When NaEuPd$_{2}$Sn$_{4}$ (Amm2, #38) is calculated with r2SCAN, the per-atom electron population of the occupied Sn(5s) states is 1.4, the barycentre of the filled part of the Sn 5s band referenced to the Fermi energy is -7.36 eV, the per-atom electron population of the occupied Sn(5p) states is 2.6 and the barycentre of the filled part of the Sn 5p band referenced to the Fermi energy is -2.91 eV.

We ran r2SCAN on SnIrO$_{4}$ (Cmmm, #65) and found that its per-atom electron population of the occupied O(2p) states is 4.9 and its barycentre of the filled part of the O 2p band referenced to the Fermi energy is -4.73 eV.

When BaMgSi (P4/nmm) is calculated with r2SCAN, the per-atom electron population of the occupied Ba(5p) states is 6.0, the barycentre of the filled part of the Ba 5p band referenced to the Fermi energy is -14.07 eV, the per-atom electron population of the occupied Si(3p) states is 4.4 and the barycentre of the filled part of the Si 3p band referenced to the Fermi energy is -1.70 eV.

We ran r2SCAN on V$_{4}$Al$_{3}$ (I4/mmm, #139) and found that its per-atom electron population of the occupied V(3d) states is 4.0, its barycentre of the filled part of the V 3d band referenced to the Fermi energy is -1.33 eV, its per-atom electron population of the occupied Al(3p) states is 2.3 and its barycentre of the filled part of the Al 3p band referenced to the Fermi energy is -3.15 eV.

When C$_{7}$H$_{6}$N$_{4}$NiS$_{2}$ (P2$_{1}$/c, #14) is calculated with r2SCAN+rVV10, the per-atom electron population of the occupied Ni(3d) states is 8.3, the centroid of the occupied Ni 3d PDOS (E$_{VBM}$ = 0) is -2.02 eV, the per-atom electron population of the occupied C(2p) states is 2.5, the centroid of the occupied C 2p PDOS (E$_{VBM}$ = 0) is -5.33 eV, the per-atom electron population of the occupied N(2p) states is 3.6 and the centroid of the occupied N 2p PDOS (E$_{VBM}$ = 0) is -4.68 eV.

When BaPd4P2 (Cmmm) is calculated with r2SCAN, the per-atom electron population of the occupied Ba(5p) states is 6.0, the barycentre of the filled part of the Ba 5p band referenced to the Fermi energy is -13.73 eV, the per-atom electron population of the occupied Pd(4d) states is 9.3, the barycentre of the filled part of the Pd 4d band referenced to the Fermi energy is -3.23 eV, the per-atom electron population of the occupied P(3p) states is 3.8 and the barycentre of the filled part of the P 3p band referenced to the Fermi energy is -3.89 eV.

When K$_{5}$PaO$_{5}$ (C2/m, #12) is calculated with r2SCAN, the per-atom electron population of the occupied K(3p) states is 6.0, the centroid of the occupied K 3p PDOS (E$_{VBM}$ = 0) is -12.73 eV, the per-atom electron population of the occupied Pa(6d) states is 1.7, the centroid of the occupied Pa 6d PDOS (E$_{VBM}$ = 0) is -1.94 eV, the per-atom electron population of the occupied Pa(5f) states is 1.5 and the centroid of the occupied Pa 5f PDOS (E$_{VBM}$ = 0) is -0.94 eV.

We ran r2SCAN on chalcopyrite BeSnN$_{2}$ and found that its per-atom electron population of the occupied Sn(5s) states is 1.0, its centroid of the occupied Sn 5s PDOS (E$_{VBM}$ = 0) is -7.56 eV, its per-atom electron population of the occupied Sn(5p) states is 1.2, its centroid of the occupied Sn 5p PDOS (E$_{VBM}$ = 0) is -3.28 eV, its per-atom electron population of the occupied N(2p) states is 4.2 and its centroid of the occupied N 2p PDOS (E$_{VBM}$ = 0) is -2.71 eV.

When Pd$_{9}$PtZn$_{2}$ (P4/mmm, #123) is calculated with r2SCAN, the per-atom electron population of the occupied Pd(4d) states is 9.3, the barycentre of the filled part of the Pd 4d band referenced to the Fermi energy is -2.61 eV, the per-atom electron population of the occupied Pt(5d) states is 9.0, the barycentre of the filled part of the Pt 5d band referenced to the Fermi energy is -2.75 eV, the per-atom electron population of the occupied Zn(3d) states is 10 and the barycentre of the filled part of the Zn 3d band referenced to the Fermi energy is -6.92 eV.

When CaZnAl$_{3}$ (I$\bar{4}$m2, #119) is calculated with r2SCAN, the per-atom electron population of the occupied Zn(3d) states is 9.9, the barycentre of the filled part of the Zn 3d band referenced to the Fermi energy is -7.67 eV, the per-atom electron population of the occupied Al(3p) states is 2.7 and the barycentre of the filled part of the Al 3p band referenced to the Fermi energy is -2.97 eV.

We ran r2SCAN on MgPd4Sb (C2/m) and found that its per-atom electron population of the occupied Pd(4d) states is 9.5, its barycentre of the filled part of the Pd 4d band referenced to the Fermi energy is -2.81 eV, its per-atom electron population of the occupied Sb(5s) states is 1.6, its barycentre of the filled part of the Sb 5s band referenced to the Fermi energy is -10.17 eV, its per-atom electron population of the occupied Sb(5p) states is 3.4 and its barycentre of the filled part of the Sb 5p band referenced to the Fermi energy is -4.48 eV.